First-principles data

MnRhBi3 (space group Cmmm) / r2SCAN+rVV10 / exfoliation energy per unit area: 33.0 meV/Å^2
ZrSnSe3S (space group Pmn21) / r2SCAN+rVV10 / exfoliation energy per unit area: 16.9 meV/Å^2 / energy cost per atom of exfoliating a layer: 70 meV atom⁻¹ / electrostatic potential step across the monolayer: 0.05 eV
Cr2TiSe6 (space group C2/m) / r2SCAN+rVV10 / exfoliation energy per unit area: 21.5 meV/Å^2 / energy cost per atom of exfoliating a layer: 75 meV atom⁻¹ / exfoliation energy for a more favorable stacking order: 25.3 meV/Å^2 / N(EF) of the monolayer: 0.42 per eV per atom / monolayer work function: 6.04 eV